LuScCu2O2Te2 (space group P4mm), on the lattice of LuScCu2O2Se2
functional: DFT-PBEsol
lowest zone-center optical phonon frequency (negative if imaginary): 79.52 cm⁻¹

TlHF2 (space group R-3m)
functional: DFT (LDA)
lowest zone-center optical phonon frequency (negative if imaginary): 98.41 cm⁻¹

CsKNa2Te2 (space group P4mm), (110) plane strained biaxially by -1.2%
functional: PET-OMat-S (machine-learned potential)
lowest zone-center optical phonon frequency (negative if imaginary): 47.81 cm⁻¹

Sc4SiSe3 (space group I4/mmm), -2% [100] uniaxial strain
functional: PET-OMAD-S (machine-learned potential)
lowest zone-center optical phonon frequency (negative if imaginary): 91.25 cm⁻¹

Mg4TeSe3 (space group Pm-3m), under biaxial strain of +2% in the (111) plane, other dimensions fixed
functional: DFT-PBEsol
lowest zone-center optical phonon frequency (negative if imaginary): 50.17 cm⁻¹

LaCu2AsP (space group I4mm)
functional: SevenNet-0 (machine-learned potential)
remark: doubtful: it relaxed to a cell whose proportions differ from the given one's by over 8%
lowest zone-center optical phonon frequency (negative if imaginary): 29.24 cm⁻¹

HfNbPtS6 (space group P3m1)
functional: r²SCAN+rVV10
lowest zone-center optical phonon frequency (negative if imaginary): 23.07 cm⁻¹

bismuth dioxide (BiO2) (space group C2/c), -2.4% [100] uniaxial strain
functional: DFT-r2SCAN
lowest zone-center optical phonon frequency (negative if imaginary): 58.24 cm⁻¹

lead oxalate (PbC2O4) (space group C2/c)
functional: rVV10
lowest zone-center optical phonon frequency (negative if imaginary): 63.23 cm⁻¹

RuCuAl4 (space group P3m1)
functional: PET-OMAD-S (machine-learned potential)
lowest zone-center optical phonon frequency (negative if imaginary): 75.25 cm⁻¹

CsKPdSi2 (space group P-6m2)
functional: DFT (LDA)
lowest zone-center optical phonon frequency (negative if imaginary): 26.17 cm⁻¹

InGa3P3Sb (space group P3m1), under biaxial strain of +1.6% in the (11-20) plane, other dimensions fixed
functional: DFT-PBEsol
lowest zone-center optical phonon frequency (negative if imaginary): 42.85 cm⁻¹

CsNaHgTe2 (space group I-4m2)
functional: DFT-PBEsol
lowest zone-center optical phonon frequency (negative if imaginary): 43.93 cm⁻¹

NbAlC (space group P4/nmm)
functional: PET-MAD-S 1.6 (machine-learned potential)
lowest zone-center optical phonon frequency (negative if imaginary): 148.2 cm⁻¹

eta-AuSn4 (space group Ccce), under biaxial strain of +1.6% in the (010) plane, other dimensions fixed
functional: DFT-r2SCAN
lowest zone-center optical phonon frequency (negative if imaginary): 28.83 cm⁻¹

Al4NAs2P (space group R3m)
functional: PET-OMat-S (machine-learned potential)
lowest zone-center optical phonon frequency (negative if imaginary): 59.80 cm⁻¹